Calculations on O on As's site in B2AsP (P-4m2) with r2SCAN with HSE06 band edges yield a FWHM at 300 K of the luminescence from hole capture by a centre of charge -1 of 0.31 eV.
With HSE06, we obtain for Si-site Al (Al(Si)) in 6H-silicon carbide (Wyck. 2a, frac. coords. 0 0 0) (remark: further charges may be stable) a free-to-bound emission linewidth at 300 K (electron capture in charge state 0) of 0.41 eV.
Calculations on Hg-site Ni (Ni(Hg)) in BeHgS2 (I-42d, tetragonal) with r2SCAN with HSE06 band edges (remark: further charges may be stable) yield a FWHM at 300 K of the luminescence from hole capture by a centre of charge -1 of 0.34 eV.
Calculations on Ti-site Al (Al(Ti)) in TiBa3S5 (I4/mcm, tetragonal) with r2SCAN+rVV10 with HSE06 band edges (remark: further charges may be stable) yield a free-to-bound emission linewidth at 300 K (electron capture in charge state 0) of 0.40 eV.